HfPbBr<sub>6</sub> in No. 12 by r2SCAN with spin–orbit coupling => valence-band spin-splitting energy 0.00 meV, spin-splitting parameter α of the valence band 0.00 eV Å, spin-orbit-induced spin splitting in the conduction band 0.00 meV, spin-splitting strength α in the conduction band 0.00 eV Å
Y2RhPt3Al4 in P-4m2 by DFT-r2SCAN => Y 4d PDOS at E<sub>F</sub> (states/eV/Y atom) 1.06, Rh 4d PDOS at E<sub>F</sub> (states/eV/Rh atom) 0.31, Pt 5d PDOS at E<sub>F</sub> (states/eV/Pt atom) 0.26, Al 3p PDOS at E<sub>F</sub> (states/eV/Al atom) 0.59
Mo<sub>2</sub>VSn<sub>2</sub>Se<sub>10</sub> in No. 164 by MS-B86bl => mean density of states in a window of roughly ±0.4 eV centred on E<sub>F</sub> 0.469 states/eV per atom, spin polarization around the Fermi energy 22.90 %, largest on-site spin moment 1.568 μB
Sn<sub>3</sub>Cd<sub>2</sub>Cu<sub>13</sub> in No. 119 by r2SCAN, Reuss's bound at 300 K => Reuss bulk modulus K<sub>R</sub> at room temperature (r2SCAN) 110.7 GPa
Y<sub>2</sub>DyK<sub>3</sub>O<sub>6</sub> in No. 12 by DFT-r2SCAN (remark: 4f levels left out) => convex hull distance ΔE<sub>hull</sub> 0.0 meV atom⁻¹, D<sub>calc</sub> 4.79 g/cm³
InCuAu<sub>2</sub> in No. 119 by DFT-r2SCAN => number of 5d electrons per gold atom in filled states 9.7, centre of gravity of the occupied Au 5d states with respect to the Fermi energy -5.01 eV, number of 3d electrons per copper atom in filled states 9.8, centre of gravity of the occupied Cu 3d states with respect to the Fermi energy -2.66 eV, number of 5s electrons per indium atom in filled states 1.3, centre of gravity of the occupied In 5s states with respect to the Fermi energy -6.34 eV
NiYGe in No. 62 by DFT-r2SCAN => intraband plasma frequency Ω<sub>p</sub> 3.6 eV, v<sub>F</sub>,rms 0.40 ×10⁶ m/s, spin-summed density of states at the Fermi energy 0.54 per eV per atom, electron-phonon interaction constant λ<sub>el</sub>-ph 0.43, electron-phonon coupling parameter for transport 0.44, median phonon energy weighted by α_tr²F(ω)/ω 15 meV
Ca2In4Sn3 in C2/m by DFT-r2SCAN => D(E<sub>F</sub>) with spin-orbit interaction 0.51 per eV per atom
a-Ge–Sb–Te (14 at.% Ge, 27 at.% Sb and 59 at.% Te) by r2SCAN+rVV10 (remark: a learned potential made the glass) => material density 5.706 g/cm³, tensile modulus 20.724 GPa, average coordination number 2.723, average nearest-neighbor bond length 2.841 Å, per-atom formation energy 0.016 eV atom⁻¹
Pd<sub>5</sub>Zr in No. 12 by DFT-r2SCAN => density of states at the Fermi level 0.38 per eV per atom
GaAuO<sub>2</sub>(01-12) in No. 166 by DFT-r2SCAN => surface formation energy 0.84 J/m2
Fddd TiSi2(010) on R3m InGaZnO4(11-20) by r2SCAN+rVV10 => shortest distance across the interface 1.64 Å, interface dipole potential step ΔV 0.00 eV
MoSrF<sub>6</sub>(0001) in No. 148, outermost layer 3 F, subsurface Mo and, on the other side, outermost layer Sr, subsurface 3 F by r2SCAN+U => mean specific surface energy 0.56 J/m2, offset of occupied surface levels above the VB edge 0.24 eV, isotropic part of the mean tensile surface stress -0.9 N/m
Sr<sub>2</sub>GaTaO<sub>6</sub> (strontium gallium tantalate) in No. 87 by GW (G0W0@r2SCAN) => calculated bandgap 6.32 eV
BaSrCd2O2S2 in P3m1 by DFT-PBEsol => formation energy -1.73 eV atom⁻¹
Rb3PdH5 in P4/mbm, holes by HSE06 with spin–orbit coupling => thermoelectric power (TEP) at 600 K with doping of 1e+18 per cubic centimetre 595 uV/K, thermoelectric power (TEP) at 600 K with doping of 1e+19 per cubic centimetre 397 uV/K, thermoelectric power (TEP) at 600 K with doping of 1e+20 per cubic centimetre 208 uV/K, thermoelectric power (TEP) at 600 K with doping of 1e+21 per cubic centimetre 74 uV/K